tetragonal FePdPt₂ (P4/mmm)
functional: N12
min. optical phonon freq. at Γ (imag. as negative): 92.58 1/cm

rhombohedral La₂Pd₆SnB (R3̄m)
functional: r²SCAN
bare conduction-electron plasma energy Ep: 2.87 eV
lowest bare plasma energy over all polarisations: 2.31 eV
lowest plasmon energy: 10.54 eV
αs (opaque sample): 47 %
daylight transmittance of a 10 nm film: 31 %
width of the hyperbolic frequency range: 0.00 eV

V₀.₇₃₃Nb₀.₂₆₇B (Cmcm), random substitutional alloy
functional: r²SCAN
mixing energy: 56.4 meV/atom
regular-solution interaction parameter: 0.577 eV per shared site
ρ: 6.25 g/cm³
excess volume relative to Vegard's law: 1.1 %

tetragonal ZrAuCu (I4mm)
functional: MACE-MPA-0 (machine-learned potential)
B0: 136 GPa

orthorhombic BiNi₃O₆ (P2₁2₁2₁)
functional: r2SCAN+U+rVV10
ΔEf: -1.0 eV/atom

zinc-blende gallium bismuthide (110) surface (F4̄3m)
functional: r2SCAN+rVV10
work function: 4.2 eV

α-TiPt, under +3.38% shear between [100] and [010]
functional: PET-OMat-S (machine-learned potential)
min. optical phonon freq. at Γ (imag. as negative): 64.34 1/cm

cubic FeAg₃ (Pm3̄m)
functional: r2SCAN+SOC
remark: not the ground state; doubtful: the run may have ended in a false, metastable or unconverged electronic or spin state
magnetic moment per atom: 0.8 Bohr magnetons per atom

monoclinic GaSbO₃ (Cc)
functional: r²SCAN
hole mass 22° off the c-axis: 2.4 m_0
effective mass of holes in a direction inclined at 12° to [101]: 3.3 m_0
hole effective mass along [010]: 3.5 m_0

(SnO₂)₀.₆₄₄(Ga₂O₃)₀.₁₃(GeO₂)₀.₂₂₆ glass
functional: r2SCAN+rVV10
remark: a learned potential made the glass
constant-volume specific heat (harmonic approximation, 500 K): 0.494 J/(g K)
constant-volume specific heat (harmonic approximation, 600 K): 0.512 J/(g K)

orthorhombic MgHfNiPd (Cmm2)
functional: HISS
computed bandgap energy: 0.0 eV

cubic Ca₂ZnAl (Fm3̄m)
functional: r²SCAN
real dielectric function ε1(633 nm): 0.57
absorptive part ε2 of the complex permittivity for 633 nm light: 13